Al5Ni [P4/mmm, no. 123] by r²SCAN => CIELAB lightness L* 92, CIELAB red-green coordinate a* -2, colour coordinate b* 0.00, chroma in the CIE L*a*b* colour space 2
A15 CoV3, (1 1 1) face, terminated by half a plane of Co over 3 V by r²SCAN => shift of the outer Co atoms toward the vacuum, relative to the slab midplane -0.34 Å
Sc0.5In1.5Si2O7 [C2/m], random alloy by r²SCAN => volume per atom 11.9 Å³/atom
CrCs2N5O15 [P3_221, no. 154] by r2SCAN+U => O 2p electron count per atom (filled states) 4.5, DOS-weighted average of E − E_VBM over occupied O 2p states -3.17 eV
AuNiS2 [P6_3/mmc, no. 194] by r²SCAN => EFG tensor eigenvalue Vzz for Ni 2.24 ×10²¹ V/m², Ni quadrupolar asymmetry parameter ηQ 0.00, magnitude of the Ni quadrupole coupling constant 8.79 MHz, frequency of the uppermost Ni NQR line 4.40 MHz, EFG tensor eigenvalue Vzz for S 1.65 ×10²¹ V/m², S quadrupolar asymmetry parameter ηQ 0.00
AuPdV3 [I4mm, no. 107] by r²SCAN => mean Bader atomic volume of vanadium 12.0 Å^3, mean Bader atomic volume of palladium 17.2 Å^3, mean Bader atomic volume of gold 19.6 Å^3
BaSr3O4 [Cmmm] by r²SCAN => total (electronic + ionic) dielectric constant 23.8
SrCrIrP2 [I-4m2] by r²SCAN => single-crystal elastic constant C11 193 GPa, single-crystal elastic constant C12 60.4 GPa, single-crystal elastic constant C13 60.0 GPa, single-crystal elastic constant C33 97.4 GPa, single-crystal elastic constant C44 29.4 GPa, single-crystal elastic constant C66 78.3 GPa